Calculated properties

InB7P6As2 (space group P3m1), -1.6% biaxial strain in the (0001) plane; PBEsol+D3(BJ); density of states N(E) averaged over approximately E_F ± 0.4 eV: 0.106 states/eV per atom
melilite-type Eu2Be2SiO7; DFT-r2SCAN; conduction-band effective mass: 12.00 mₑ
monoclinic La5Sn4 (space group No. 12); DFT-r2SCAN; Sn 5p electron count per atom (filled states): 2.8; occupied Sn 5p band centre relative to E_F: -1.91 eV
monoclinic CuP2 (space group No. 14); DD-r2SCANH with spin-orbit coupling; DD-r²SCANH direct–fundamental gap difference E_g,dir − E_g: 0.01 eV